According to DFT (r2SCAN), a-Al₀.₄₂La₀.₄Si₀.₁₈O₁.₅₉ (remark: a learned potential made the glass) has a per-atom formation energy of -3.353 eV/atom.
According to r2SCAN+D3, a-As₄₄Se₅₆ (remark: a learned potential made the glass) has a per-atom formation energy of -0.028 eV/atom.
According to DFT (r2SCAN), a-Si₀.₈₃Ta₀.₁₇OxNy (N/(N+O) = 0.05) (remark: a learned potential made the glass) has a per-atom formation energy of -2.797 eV/atom.
According to DFT (r2SCAN), a-Y₀.₃₂Si₀.₂₈Mg₀.₂₇Al₀.₁₃O₁.₅₀₅ (remark: a learned potential made the glass) has a per-atom formation energy of -3.252 eV/atom.